Calculated properties

monoclinic BiY2Rb2O6 [C2/m] was studied in r²SCAN, where its formation energy equals -2.44 eV/atom. Within r²SCAN, cubic Al20V2Sc [Fd-3m] is found to have a Sc 3d contribution to N(EF) in states per eV per Sc atom of 0.70, a V 3d contribution to N(EF) in states per eV per V atom of 0.72 and an Al 3p contribution to N(EF) in states per eV per Al atom of 0.16. monoclinic AlNi3Si [C2/m] was studied in r²SCAN, where its width of the hyperbolic region equals 0.00 eV and its ⟨ε2^inter⟩ (800–2500 nm) equals 29. tetragonal FeScBC [P4/nmm] was studied in r²SCAN, where its interband contribution to ε2 at 0.5 eV equals 51, its interband contribution to ε2 at 0.75 eV equals 28, its interband contribution to ε2 at 1 eV equals 22, its interband contribution to ε2 at 1.25 eV equals 19, its interband contribution to ε2 at 1.5 eV equals 16 and its interband contribution to ε2 at 2 eV equals 16. Within r²SCAN, Fe2MnAl [I4mm] is found to have a worst-axis resistivity scaling figure of merit ρ0 × λ of 42.2 ×10⁻¹⁶ Ω m². Within optB86b-vdW, a neutral native germanium interstitial in tetragonal ordered Ge0.5Si0.5NbSb [P-4m2] (24-atom supercell) is found to have an average DOS within approximately ±0.4 eV of the Fermi level of 0.417 states/eV per atom. Within r²SCAN, the (100) surface of cubic Pb3Na [Pm-3m] (top layer 2 Pb, then NaPb) is found to have a work function φ of 4.15 eV. Within r²SCAN, CePaO4 [I41/amd] is found to have a formation energy of -3.95 eV/atom. orthorhombic IrCa2Sr [Cmcm] was studied in r²SCAN, where its formation energy equals -0.27 eV/atom. A sulfur-on-cadmium antisite in cubic ordered Cd0.75Zn0.25S [P-43m] was studied in r2SCAN with HSE06 band edges (remark: further charges may be stable), where its ZPL (e⁻ capture at q = +1) equals 1.54 eV, its relaxation energy E_rel (electron capture, initial charge +1) equals 0.40 eV, its average phonon energy ⟨ħω⟩ for electron trapping at a defect of charge +1 equals 24 meV, its classical nonradiative multiphonon (NMP) barrier for electron capture in charge state +1 equals 0.80 eV, its PL band maximum ħω_max for radiative capture of a CBM electron in charge state +1 equals 1.14 eV and its FWHM at room temperature of the luminescence from electron capture by a centre of charge +1 equals 0.35 eV. Within r²SCAN, hexagonal Zn6Sc2Y [P6/mmm] is found to have a Re(ε) at 633 nm of -6.6 and an ε″(633 nm) of 12. Within r²SCAN, tetragonal Ir2Ta2Ca [I4/mmm] is found to have a CIELAB lightness L* of 70, an a* of 2, a yellowness (b*) of 1 and a C*ab of 3. Within r²SCAN, hexagonal Al10Mn3 [P63/mmc] is found to have a net magnetization of 0.00 Bohr magnetons per atom. Within r²SCAN, orthorhombic Au3RhNb10Ta2 [Pmmm] is found to have a CIELAB lightness L* of 84, an a* of 0.00, a yellowness (b*) of -1 and a C*ab of 1. Within r2SCAN + SOC, p-type carriers in tetragonal AuNa3O2 [P42/mnm] (remark: The holes are so heavy that they may hop rather than move in bands, which the calculation assumes) is found to have a (PF/τ)_max (300 K) of 3.2 ×10¹⁰ W/(m K² s), a (PF/τ)_max (600 K) of 3.5 ×10¹⁰ W/(m K² s) and a (PF/τ)_max (900 K) of 3.4 ×10¹⁰ W/(m K² s). Within r²SCAN, orthorhombic In5Mg6 [Cmmm] is found to have an In 5s contribution to N(EF) in states per eV per In atom of 0.11 and an In 5p contribution to N(EF) in states per eV per In atom of 0.48.